DFT results

BaAl2TiO6 (P2_1/m) | MACE-MPA-0 (machine-learned potential) | cell volume V 282.5 Å³ | number of atoms in the cell 20
tetragonal SnF2 | LAK | cell volume V (Z = 4) 215.6 Å³
FeAg3F7 (Cmmm) | r2SCAN meta-GGA | cell volume V 308.3 Å³ | number of atoms in the cell 22
HfMnAu4 (C2/m) | HSE06 hybrid DFT | cell volume V (Z = 2) 214.8 Å³